Computed values

Formula & Space group & Functional & Shear modulus [GPa] & Elastic modulus [GPa] & ν & Volumetric mass density [g/cm3] & Bulk modulus (K) [GPa] & Elastic anisotropy index Aᵁ \\
\hline
RbGdW2O8 & C2/c & r²SCAN & 46.4 & 121 & 0.30 & 7.51 & 98.0 & 0.47 \\
C6H12Cl6N8O2P6 & P-1, no. 2 & r²SCAN+rVV10 & 6.1 & 15.9 & 0.30 & 2.04 & 13.0 & 4.2 \\
Sc2NiAl4Si2 & I4/mmm & r²SCAN & 68.8 & 171 & 0.24 & 3.51 & 109 & 0.05 \\
La3Ir7Zn2 & R-3m, no. 166 & r²SCAN & 67.6 & 181 & 0.34 & 14.4 & 183 & 0.39 \\